DFT results

## Sr5Bi2Te2S6 (space group P-3m1, no. 164), electrons
r2SCAN with spin–orbit coupling results
remark: The undoped crystal's own electrons and holes change the coefficient by 10 μV/K or more up to 10¹⁸ per cm³ at 600 K and up to 10¹⁸ at 900 K, and the second set's often at heavier doping and lower temperature too. Those values hang on the gap, and on giving electrons and holes the same relaxation time. r2SCAN usually makes a gap too narrow. HSE06 gives these bands a gap of 0.61 eV
thermoelectric power (TEP) at 600 K with doping of 1e+18 per cubic centimetre: -355 uV/K
thermoelectric power (TEP) at 600 K with doping of 1e+19 per cubic centimetre: -174 uV/K
thermoelectric power (TEP) at 600 K with doping of 1e+20 per cubic centimetre: -67 uV/K

## Ga4AlSb5 (space group R3m, no. 160), holes
r2SCAN with spin–orbit coupling results
remark: The undoped crystal's own electrons and holes change the coefficient by 10 μV/K or more up to 10¹⁸ per cm³ at 600 K and up to 10¹⁹ at 900 K, and the second set's often at heavier doping and lower temperature too. Those values, of which some even have their sign reversed, hang on the gap, and on giving electrons and holes the same relaxation time. r2SCAN usually makes a gap too narrow. HSE06 gives these bands a gap of 0.76 eV
thermoelectric power (TEP) at 600 K with doping of 1e+18 per cubic centimetre: 434 uV/K
thermoelectric power (TEP) at 600 K with doping of 1e+19 per cubic centimetre: 289 uV/K
thermoelectric power (TEP) at 600 K with doping of 1e+20 per cubic centimetre: 121 uV/K

## HfGeSe (space group P4/nmm, no. 129), electrons
r2SCAN with spin–orbit coupling results
remark: The undoped crystal's own electrons and holes change the coefficient by 10 μV/K or more up to 10²⁰ per cm³ at 300 K, up to 10²¹ at 600 K and up to 10²¹ at 900 K, and the second set's often at heavier doping and lower temperature too. Those values, of which some even have their sign reversed, hang on the overlap, and on giving electrons and holes the same relaxation time. r2SCAN can close a real gap. HSE06 gives these bands no gap
thermoelectric power (TEP) at 600 K with doping of 1e+18 per cubic centimetre: 20 uV/K
thermoelectric power (TEP) at 600 K with doping of 1e+19 per cubic centimetre: 18 uV/K

## Na2PdP2O7 (space group C2/c, no. 15), electrons
HSE06 with spin–orbit coupling results
remark: The electrons are so heavy that they may hop rather than move in bands, which the calculation assumes
thermoelectric power (TEP) at 600 K with doping of 1e+18 per cubic centimetre: -759 uV/K
thermoelectric power (TEP) at 600 K with doping of 1e+19 per cubic centimetre: -560 uV/K
thermoelectric power (TEP) at 600 K with doping of 1e+20 per cubic centimetre: -361 uV/K
thermoelectric power (TEP) at 600 K with doping of 1e+21 per cubic centimetre: -156 uV/K

## BaB6 (space group Pm-3m, no. 221), electrons
HSE06 with spin–orbit coupling results
thermoelectric power (TEP) at 600 K with doping of 1e+18 per cubic centimetre: -213 uV/K
thermoelectric power (TEP) at 600 K with doping of 1e+19 per cubic centimetre: -303 uV/K
thermoelectric power (TEP) at 600 K with doping of 1e+20 per cubic centimetre: -134 uV/K

## Sr3V2O8 (space group R-3m, no. 166), electrons
HSE06 with spin–orbit coupling results
thermoelectric power (TEP) at 600 K with doping of 1e+18 per cubic centimetre: -752 uV/K
thermoelectric power (TEP) at 600 K with doping of 1e+19 per cubic centimetre: -554 uV/K
thermoelectric power (TEP) at 600 K with doping of 1e+20 per cubic centimetre: -356 uV/K
thermoelectric power (TEP) at 600 K with doping of 1e+21 per cubic centimetre: -162 uV/K

## SrIrIn4 (space group Pmma), electrons
r2SCAN with spin–orbit coupling results
remark: The undoped crystal's own electrons and holes change the coefficient by 10 μV/K or more up to 10²¹ per cm³ at 300 K, up to 10²¹ at 600 K and up to 10²¹ at 900 K, and the second set's often at heavier doping and lower temperature too. Those values, of which some even have their sign reversed, hang on the overlap, and on giving electrons and holes the same relaxation time. HSE06 gives these bands no gap
thermoelectric power (TEP) at 600 K with doping of 1e+18 per cubic centimetre: 3 uV/K
thermoelectric power (TEP) at 600 K with doping of 1e+19 per cubic centimetre: 3 uV/K
thermoelectric power (TEP) at 600 K with doping of 1e+20 per cubic centimetre: 4 uV/K
thermoelectric power (TEP) at 600 K with doping of 1e+21 per cubic centimetre: 6 uV/K

## Zn8TeSe7 (space group F-43m), holes
r2SCAN with spin–orbit coupling results
thermoelectric power (TEP) at 600 K with doping of 1e+18 per cubic centimetre: 587 uV/K
thermoelectric power (TEP) at 600 K with doping of 1e+19 per cubic centimetre: 390 uV/K
thermoelectric power (TEP) at 600 K with doping of 1e+20 per cubic centimetre: 204 uV/K
thermoelectric power (TEP) at 600 K with doping of 1e+21 per cubic centimetre: 74 uV/K

## Sn2SiS4 (space group P21/c, no. 14), holes
HSE06 with spin–orbit coupling results
thermoelectric power (TEP) at 600 K with doping of 1e+18 per cubic centimetre: 692 uV/K
thermoelectric power (TEP) at 600 K with doping of 1e+19 per cubic centimetre: 494 uV/K
thermoelectric power (TEP) at 600 K with doping of 1e+20 per cubic centimetre: 300 uV/K
thermoelectric power (TEP) at 600 K with doping of 1e+21 per cubic centimetre: 114 uV/K

## Al2CS (space group I-42d), holes
r2SCAN with spin–orbit coupling results
thermoelectric power (TEP) at 600 K with doping of 1e+18 per cubic centimetre: 741 uV/K
thermoelectric power (TEP) at 600 K with doping of 1e+19 per cubic centimetre: 543 uV/K
thermoelectric power (TEP) at 600 K with doping of 1e+20 per cubic centimetre: 347 uV/K
thermoelectric power (TEP) at 600 K with doping of 1e+21 per cubic centimetre: 171 uV/K

## TlTmSe2 (space group R-3m), electrons
HSE06 results
thermoelectric power (TEP) at 600 K with doping of 1e+18 per cubic centimetre: -667 uV/K
thermoelectric power (TEP) at 600 K with doping of 1e+19 per cubic centimetre: -469 uV/K
thermoelectric power (TEP) at 600 K with doping of 1e+20 per cubic centimetre: -273 uV/K
thermoelectric power (TEP) at 600 K with doping of 1e+21 per cubic centimetre: -105 uV/K

## RhSi3P3 (space group P21), electrons
r2SCAN with spin–orbit coupling results
thermoelectric power (TEP) at 600 K with doping of 1e+18 per cubic centimetre: -674 uV/K
thermoelectric power (TEP) at 600 K with doping of 1e+19 per cubic centimetre: -476 uV/K
thermoelectric power (TEP) at 600 K with doping of 1e+20 per cubic centimetre: -281 uV/K
thermoelectric power (TEP) at 600 K with doping of 1e+21 per cubic centimetre: -109 uV/K

## BiTaO4 (space group I41/a, no. 88), electrons
HSE06 with spin–orbit coupling results
thermoelectric power (TEP) at 600 K with doping of 1e+18 per cubic centimetre: -810 uV/K
thermoelectric power (TEP) at 600 K with doping of 1e+19 per cubic centimetre: -611 uV/K
thermoelectric power (TEP) at 600 K with doping of 1e+20 per cubic centimetre: -413 uV/K
thermoelectric power (TEP) at 600 K with doping of 1e+21 per cubic centimetre: -217 uV/K

## AgTaS3 (space group Cmcm, no. 63), electrons
HSE06 with spin–orbit coupling results
thermoelectric power (TEP) at 600 K with doping of 1e+18 per cubic centimetre: -273 uV/K
thermoelectric power (TEP) at 600 K with doping of 1e+19 per cubic centimetre: -294 uV/K
thermoelectric power (TEP) at 600 K with doping of 1e+20 per cubic centimetre: -130 uV/K
thermoelectric power (TEP) at 600 K with doping of 1e+21 per cubic centimetre: -53 uV/K

## BaSrHf2O6 (space group I-42m, no. 121), holes
r2SCAN with spin–orbit coupling results
thermoelectric power (TEP) at 600 K with doping of 1e+18 per cubic centimetre: 826 uV/K
thermoelectric power (TEP) at 600 K with doping of 1e+19 per cubic centimetre: 627 uV/K
thermoelectric power (TEP) at 600 K with doping of 1e+20 per cubic centimetre: 429 uV/K
thermoelectric power (TEP) at 600 K with doping of 1e+21 per cubic centimetre: 233 uV/K

## BaAl2O4 (space group Ama2, no. 40), holes
r2SCAN with spin–orbit coupling results
thermoelectric power (TEP) at 600 K with doping of 1e+18 per cubic centimetre: 717 uV/K
thermoelectric power (TEP) at 600 K with doping of 1e+19 per cubic centimetre: 519 uV/K
thermoelectric power (TEP) at 600 K with doping of 1e+20 per cubic centimetre: 325 uV/K
thermoelectric power (TEP) at 600 K with doping of 1e+21 per cubic centimetre: 158 uV/K